half-Heusler HoPtBi was studied in DFT-r2SCAN, where its sunlight absorbed by an opaque piece equals 54 %, its daylight through a 10 nm film equals 21 % and its mean interband ε2 from 800 to 2500 nm equals 11. The point defect V_Te in RhGeTe (space group Pbca) was studied in DFT-HSE06, where its transition level above valence band (+2/+1) equals 0.31 eV and its transition level below conduction band (+2/+1) equals 0.35 eV. Ti2PdAuAl2 (space group P-6m2) was studied in DFT-r2SCAN, where its site moments (Ti) equals 0.69 μB, its site moments (Pd) equals 0.06 μB and its site moments (Au) equals 0.04 μB. Rh2Al (space group Pnma) was studied in DFT-r2SCAN, where its electrons per atom (filled shells, Rh 4d) equals 8.3, its band centre from the Fermi level (filled shells, Rh 4d) equals -2.65 eV, its electrons per atom (filled shells, Al 3p) equals 2.0 and its band centre from the Fermi level (filled shells, Al 3p) equals -3.83 eV. BaSc2Ni9 (space group R-3m) was studied in DFT-r2SCAN, where its resistivity times mean free path along worst axis equals 20.5 ×10⁻¹⁶ Ω m² and its spin polarisation of current equals 11 %. Within the RPA on a reaction (on r2SCAN's orbitals), MgAl2Se4 (space group I-4) is found to have an energy to give off solid Se by the RPA of 1.88 eV per Se atom. Mg30MnVO32 (space group P4/mmm) was studied in r2SCAN+U, where its magnetic moment equals 0.03 μB per atom. Within DFT-r2SCAN, Ni7SnAs2 (space group I4/mmm) is found to have a mean Bader basin volume (Ni) of 11.9 Å³, a mean Bader basin volume (Sn) of 15.4 Å³ and a mean Bader basin volume (As) of 15.2 Å³. Within r2SCAN+SOC, conduction-band electrons in SnGe2F6 (space group C2/c) is found to have a highest power factor over relaxation time (300 K) of 8.4 ×10¹⁰ W/(m K² s), a highest power factor over relaxation time (600 K) of 21 ×10¹⁰ W/(m K² s) and a highest power factor over relaxation time (900 K) of 30 ×10¹⁰ W/(m K² s). HfSnO4 (space group Cmmm) was studied in DFT-HSE06 (remark: with a line 86% as strong at 495 cm⁻¹), where its strongest Raman line above 50 cm⁻¹ in HSE06 equals 622 cm⁻¹. Within DFT-r2SCAN, the (11-24) surface of Li2VMo3N6 (space group P6_322) is found to have a surface energy of 2.49 J/m². Within B1WC, paraelectric barium aluminate (-1.5% [0001] uniaxial strain) is found to have a calculated smallest direct gap of 5.582 eV. Measurements on unstrained BaAl2O4 (P63) find a band gap of 5.8 eV (approximate).